First-principles data

Ag2CuNiF6 (P21/c, monoclinic) was studied in r2SCAN+U, where its electrons per atom (filled shells, F 2p) equals 5.7 and its band centre from the valence band top (filled shells, F 2p) equals -3.90 eV.
Within r2SCAN, Mg2PtAg (P4/mmm) is found to have an elastic constant C13 of 85.12 GPa, an elastic constant C33 of 94.60 GPa, an elastic constant C44 of 65.30 GPa, a Poisson's ratio (Hill average) of 0.347, a longitudinal speed of sound in a polycrystal of 3.892 km/s and a transverse speed of sound in a polycrystal of 1.883 km/s.
K5VO4F2 (Amm2) was studied in r2SCAN + SOC, where its r2SCAN gap with the coupling equals 4.53 eV.
Within r2SCAN-L, CoMn3B2 (Fmm2, orthorhombic) is found to have a net magnetic moment of 1.0 μB/atom.